First-principles data

Task: estimate the r2SCAN result for Mg2Ir2Ge3 in C2/m.
Answer: energy above the hull (EAH) 59 meV/atom, cohesive energy 4.58 eV/atom, N(E$_{F}$) 0.26 per eV per atom, band-structure Sommerfeld coefficient γ$_{band}$ 4.27 mJ/(mol K²), density 9.19 g/cc and formation energy per atom including spin-orbit coupling -0.382 eV/atom

Q: What does r2SCAN give for LaFe4B in P6/mmm?
A: The energy above the hull (EAH) is 105 meV/atom, the cohesive energy is 4.82 eV/atom, the N(E$_{F}$) is 0.59 per eV per atom, the band-structure Sommerfeld coefficient γ$_{band}$ is 8.34 mJ/(mol K²) and the density is 7.35 g/cc.

Q: What does r2SCAN give for monoclinic EuRu(PO$_{4}$)$_{2}$ in No. 12?
A: The energy above the hull (EAH) is 12 meV/atom, the cohesive energy is 5.53 eV/atom, the N(E$_{F}$) is 0.67 per eV per atom, the band-structure Sommerfeld coefficient γ$_{band}$ is 19.0 mJ/(mol K²) and the density is 4.93 g/cc.

Q: What does r2SCAN give for monoclinic Sr$_{3}$Au$_{2}$Al$_{4}$ in No. 12?
A: The energy above the hull (EAH) is 39 meV/atom, the cohesive energy is 3.47 eV/atom, the N(E$_{F}$) is 0.48 per eV per atom, the band-structure Sommerfeld coefficient γ$_{band}$ is 10.26 mJ/(mol K²), the density is 5.40 g/cc and the formation energy per atom including spin-orbit coupling is -0.534 eV/atom.